Formula; Space group; Functional; Result
kappa-Hf9Mo4Ni; -; DFT (r2SCAN); "unit cell volume 547.4 Å³; number of formula units Z 2"
BeAl2SiP4; I-42m; DFT (r2SCAN); unit cell volume (16 atoms) 297.8 Å³
Ni2B; I4/mcm; DFT (r2SCAN); "unit cell volume (12 atoms) 102.3 Å³; volume per atom 8.526 Å³"
TaNbC2; P-6m2; DFT (PBE); "unit cell volume 46.50 Å³; number of formula units Z 1"
Zr4AlSn; P-6m2; DFT (PBEsol); "unit cell volume (6 atoms) 124.3 Å³; volume per atom 20.72 Å³"
Sm3Co2Ge3; Cmcm; DFT (PBEsol); "unit cell volume (Z = 4) 617.6 Å³; volume per atom 19.30 Å³"
Rb2Pt3Se4; C2/m; HSEsol; "unit cell volume 528.7 Å³; number of atoms in the cell 18"
YSc2GaC; P4/mmm; SevenNet-l3i5 (machine-learned potential); "unit cell volume 98.35 Å³; number of atoms in the cell 5"